Electrons in RhSnSbO6 (P42nm) was studied in HSE06 + SOC, where its (PF/τ)_max (300 K) equals 6.4 ×10¹⁰ W/(m K² s), its (PF/τ)_max (600 K) equals 20 ×10¹⁰ W/(m K² s) and its (PF/τ)_max (900 K) equals 36 ×10¹⁰ W/(m K² s).